Mn2 S3 V1 [R-3c]; r²SCAN+rVV10; mass density: 4.34 g/cm^3; energy above the lowest-energy combination of other phases: 11 meV per atom; cohesive energy Ec: 4.68 eV/atom
O4 Th1 U1 [R-3m]; r²SCAN+U; E_hull: 15 meV per atom; mass density: 10.41 g/cm^3
Bi1 Mo1 N3 [Pmc2_1], constrained to the YMoN3 lattice; PBEsol; wavenumber of the lowest-lying optical phonon at the Brillouin zone centre (negative if imaginary): 50.78 1/cm
Ca2 Ge1 Zn3 [Fmmm]; r2SCAN; Ca-3d N(EF) per eV per Ca atom: 0.52; Zn-3d N(EF) per eV per Zn atom: 0.007; Ge-4s N(EF) per eV per Ge atom: 0.013; Ge-4p N(EF) per eV per Ge atom: 0.40
Ag1 Ca2 Sb1 [Fm-3m]; TASK (remark: doubtful: the gap is so narrow that the bands may be inverted); harmonic mean of the directional hole effective masses: 0.036 mₑ
Ga1 La4 Mg3 [R-3m], uniaxially strained by +3% along [1-100]; PBEsol; atomic volume: 28.9 Å³ per atom
NaO2Cl [C2/c], +1% uniaxial strain along [001]; PBEsol; atomic volume: 15.1 Å³ per atom
YAgTe2 [P-421m], (101) surface, ending in Te over AgTe, from the bulk band edges; HSE06; surface electron affinity: 3.99 eV
As4 K2 Na2 Pd1 Pt1 [C2/m]; evGW@r²SCAN; computed band gap: 0.65 eV
Mo1 S4 Ta1 [Cm]; r²SCAN+rVV10; E_exf: 24.1 meV/Å^2; exfoliation energy: 74 meV per atom; ionisation energy of the monolayer: 6.24 eV
cubic ErMg (100)/orthorhombic ScAlN2 (010) [wurtzite (10-10)]; r²SCAN+rVV10 (remark: this method failed a lab check: work of separation); interface separation energy: 2.08 J m⁻²
As7 Re3 [Im-3m]; r2SCAN; number of electrons in occupied 5d states per Re atom: 5.9; centre of gravity of the occupied Re 5d states with respect to the Fermi energy: -3.91 eV; number of electrons in occupied 4s states per As atom: 1.7; centre of gravity of the occupied As 4s states with respect to the Fermi energy: -12.22 eV; number of electrons in occupied 4p states per As atom: 3.3; centre of gravity of the occupied As 4p states with respect to the Fermi energy: -4.90 eV